First-principles data

Task: estimate the r2SCAN result for Sr11Ru10O33 (P-1).
Answer: unit-cell volume (Z = 1) 671.2 Å³ and volume per atom 12.43 Å³

Q: What does r2SCAN give for Li7Mg6 (R-3m)?
A: The unit cell volume (hexagonal axes) is 789.0 Å³ and the number of atoms in the cell is 39.